Computed values

HSEsol gives the (100) surface of LaTaGe (space group P4/nmm) (4.0 Å thick layer) (remark: doubtful: it includes the strain energy of another functional's geometry) a γ_surf of 1.7 J/m^2.
r2SCAN predicts that the (110) surface of V4MoFe (space group P4/mmm) (V4MoFe-terminated, with V4MoFe beneath) has a γ_surf of 2.6 J/m^2.
r2SCAN gives the (100) surface of In3AsP2 (space group Imm2) a γ_surf of 0.7 J/m^2.
r2SCAN gives the (20-23) surface of ScWCN (space group P63mc) a γ_surf of 2.8 J/m^2.
r2SCAN predicts that the (110) surface of Zn2SiS4 (space group I-4) has a γ_surf of 0.8 J/m^2.
r2SCAN predicts that the (10-11) surface of YHg2 (space group P6/mmm) has a γ_surf of 0.8 J/m^2.
r2SCAN predicts that the (010) surface of LaBiO4 (space group C2/c) (ending in 2 O over La) has a γ_surf of 0.8 J/m^2.
r2SCAN+rVV10 gives the (011) surface of Li2Tl2GeTe4 (space group Ibam) a γ_surf of 0.3 J/m^2.
r2SCAN gives the (100) surface of tetrataenite (FeNi) a γ_surf of 2.6 J/m^2.
r2SCAN+rVV10 gives the (101) surface of Tl2Hg3Se4 (space group C2/c) a γ_surf of 0.4 J/m^2.
PBEsol predicts that the (110) surface of TaPd2Cu (space group P4/mmm) (8.0 Å thick layer) has a γ_surf of 2.2 J/m^2.
r2SCAN predicts that the (11-21) surface of Fe3GaGe2 (space group P6/mmm) has a γ_surf of 1.6 J/m^2.
r2SCAN predicts that the (01-12) surface of ilmenite magnesium metastannate (terminated by 2 O, with MgSn beneath) has a γ_surf of 1.5 J/m^2.
r2SCAN gives the (20-1) surface of NaTiSi2O6 pyroxene (space group C2/c) a γ_surf of 1.1 J/m^2.
r2SCAN predicts that the (110) surface of malayaite (CaSnSiO5) (O-terminated, with CaSiO beneath) has a γ_surf of 1.3 J/m^2.
r2SCAN+rVV10 predicts that the (110) surface of La2Rh4Pb3 (space group Cmce) has a γ_surf of 1.1 J/m^2.
rev-vdW-DF2 predicts that the (100) surface of YCuSb2 (space group P4/nmm) (10.6 Å thick layer) (remark: doubtful: it includes the strain energy of another functional's geometry) has a γ_surf of 1.0 J/m^2.
r2SCAN predicts that the (101) surface of MnCo4Ge6 (space group I-42m) (terminated by a half-occupied layer of Ge, with Ge and Co beneath) has a γ_surf of 1.6 J/m^2.
r2SCAN predicts that the (111) surface of Rb2LiAlF6 (space group Fm-3m) (remark: may be polar) has a γ_surf of 0.8 J/m^2.
SevenNet-l3i5 (machine-learned potential) predicts that the (101) surface of Cr2CoB2 (space group P4/mbm) (6.5 Å thick layer) has a γ_surf of 3.9 J/m^2.
HSE12s predicts that the (010) surface of Pb4SnSe4Te (space group Cm) (4.3 Å thick layer) (remark: doubtful: it includes the strain energy of another functional's geometry) has a γ_surf of 0.2 J/m^2.
LDA predicts that the (210) surface of magnesium tetraboride (MgB4) (space group Pnma) has a γ_surf of 2.1 J/m^2.
r2SCAN+rVV10 gives the (100) surface of AuIn5Te8 (space group C2) (InTe2-terminated, with Te beneath) a γ_surf of 0.5 J/m^2.
r2SCAN predicts that the (103) surface of TaWSi4 (space group P4/nmm) has a γ_surf of 2.2 J/m^2.
r2SCAN+U gives the (103) surface of CuAl2O4 (space group I41/amd) (remark: may be polar) a γ_surf of 1.6 J/m^2.
r2SCAN+rVV10 predicts that the (110) surface of Sr2CoSb2 (space group I-42d) has a γ_surf of 0.8 J/m^2.
r2SCAN gives the (110) surface of AgCu2Al (space group P4mm) (4.3 Å thick layer) (remark: doubtful: the cells may differ in a second way, such as a distortion that only some of them made, so their differences needn't come from the stated change) a γ_surf of 1.2 J/m^2.
r2SCAN+rVV10 gives the (001) surface of Cu3SbSe4 (space group I-42m) a γ_surf of 0.5 J/m^2.
PET-MAD-S 1.6 (machine-learned potential) predicts that the (010) surface of TiTaMo3 (space group Fmm2) (4.5 Å thick layer) has a γ_surf of 2.6 J/m^2.
r2SCAN gives the (110) surface of AgTe5 (space group Cmcm) (remark: perhaps lowered by a distortion) a γ_surf of 0.2 J/m^2.
MACE-MPA-0 (machine-learned potential) predicts that the (110) surface of ordered AlP0.5As0.5 (space group I-42d) (9.8 Å thick layer) has a γ_surf of 0.8 J/m^2.
r2SCAN gives the (001) surface of double perovskite Sr2ScNbO6 (space group P21/c) a γ_surf of 1.2 J/m^2.